DFT results

[LDA] InS (P63/mmc), at 8 GPa: hole eff. mass (directional harmonic avg.) = 0.422 m₀
[LDA] BaPb2Te3 (P-3m1), -1% (0001) biaxial strain: hole eff. mass (directional harmonic avg.) = 0.282 m₀, median of the optical transition energies = 2.732 eV
[PBEsol] Rb3SbF6 (R3) (remark: doubtful): hole eff. mass (directional harmonic avg.) = 5.997 m₀
[r²SCAN] LiInC (P6_3/mmc): hole eff. mass (directional harmonic avg.) = 0.097 m₀
[r2SCAN-L] Ba2ZrS2Te2 (I4/mmm) (remark: doubtful: the gap is so narrow that the bands may be inverted): hole eff. mass (directional harmonic avg.) = 0.365 m₀
[r²SCAN] BaAl4Se7 (C2/c) (remark: doubtful): hole eff. mass (directional harmonic avg.) = 0.927 m₀
[PBEsol] Zn3SnCd6S2Te8 (P1): hole eff. mass (directional harmonic avg.) = 1.208 m₀
[AK13] Mg5NiO6 (C2/m) (remark: doubtful): hole eff. mass (directional harmonic avg.) = 1.783 m₀
[r²SCAN] K2HgSe (Fm-3m): hole eff. mass (directional harmonic avg.) = 0.611 m₀
[r2SCAN+D3(BJ)] TiZr2S5Se (Cm): hole eff. mass (directional harmonic avg.) = 0.692 m₀
[r²SCAN] RbHgCO3F (P-6m2), in the unit cell of RbCdCO3F (remark: doubtful): hole eff. mass (directional harmonic avg.) = 1.758 m₀
[rev-vdW-DF2] LaSnTe3 (P-31m): hole eff. mass (directional harmonic avg.) = 0.493 m₀
[TASK] C12O12Ru4S4 (I-43m), under 1.5 GPa (remark: doubtful): hole eff. mass (directional harmonic avg.) = 5.475 m₀
[r2SCAN+D3(BJ)] GeH3BCl5NSi (P2_1/m), under 3 GPa: hole eff. mass (directional harmonic avg.) = 2.019 m₀
[rVV10] C16H6F4N2O2 (P2_1/c), under 2 GPa (remark: doubtful): hole eff. mass (directional harmonic avg.) = 3.631 m₀
[WC] Na3Sr3AsSb2 (P-62m): hole eff. mass (directional harmonic avg.) = 0.218 m₀